DFT results

According to r2SCAN+rVV10 shifted to the HSE06 gap, C10H5ClO3 [P-1, no. 2] has a refractive index at 589 nm (at 34° from a) of 1.51, a refractive index at 589 nm (at 52° from c) of 1.97 and a refractive index at 589 nm (at 39° from c) of 2.14.
According to r2SCAN+rVV10 shifted to the HSE06 gap, K2PbZn2S4 [C2/m] has a refractive index at 589 nm (at 36° from c) of 2.41, a refractive index at 589 nm (along b) of 2.47 and a refractive index at 589 nm (at 14° from a) of 2.52.
At the r2SCAN shifted to the HSE06 gap level, NaAg3F6 [Amm2] shows a refractive index at 589 nm (along a) of 1.50, a refractive index at 589 nm (along b) of 1.22 and a refractive index at 589 nm (along c) of 1.27.
At the r2SCAN shifted to the HSE06 gap with spin–orbit coupling level, PbBi6O4(PO4)4 [P-1] shows a refractive index at 589 nm (at 29° from b) of 2.12, a refractive index at 589 nm (at 47° from c) of 2.17 and a refractive index at 589 nm (at 48° from c) of 2.18.
According to r2SCAN+U shifted to the HSE06 gap, lithium tetrafluoronickelate(II) [Imma, no. 74] has a refractive index at 589 nm (along a) of 1.44, a refractive index at 589 nm (along b) of 1.46 and a refractive index at 589 nm (along c) of 1.46.
At the r2SCAN shifted to the HSE06 gap with spin–orbit coupling level, Cs3Pb2I2Cl5 [I4/mmm] shows a refractive index at 589 nm (across c) of 2.10 and a refractive index at 589 nm (along c) of 2.25.
At the r2SCAN+rVV10 shifted to the HSE06 gap level, Rb4As3 [Cmcm] shows a refractive index at 589 nm (along a) of 1.86, a refractive index at 589 nm (along b) of 2.65 and a refractive index at 589 nm (along c) of 1.86.
At the r2SCAN shifted to the HSE06 gap level, U2FeSe5 [C2/c, no. 15] shows a refractive index at 589 nm (at 30° from c) of 2.86, a refractive index at 589 nm (along b) of 3.39 and a refractive index at 589 nm (at 22° from a) of 3.71.
According to r2SCAN+rVV10 shifted to the HSE06 gap, C4H5N9Zn [P21/c, no. 14] has a refractive index at 589 nm (at 9° from c) of 1.65, a refractive index at 589 nm (along b) of 1.69 and a refractive index at 589 nm (nearly perpendicular to the bc plane) of 1.71.
According to r2SCAN shifted to the HSE06 gap, HfSm3Na3S8 [R-3m, no. 166] has a refractive index at 589 nm (across c) of 2.49 and a refractive index at 589 nm (along c) of 2.26.
According to r2SCAN+rVV10 shifted to the HSE06 gap, AuRbI3 [C2/m, no. 12] has a refractive index at 589 nm (along b) of 1.32, a refractive index at 589 nm (along c) of 1.42 and a refractive index at 589 nm (perpendicular to the bc plane) of 2.33.
According to r2SCAN+U shifted to the HSE06 gap, Ag2MnF6 [C2/m] has a refractive index at 589 nm (at 30° from c) of 1.96, a refractive index at 589 nm (at 55° from a) of 2.00 and a refractive index at 589 nm (along b) of 2.10.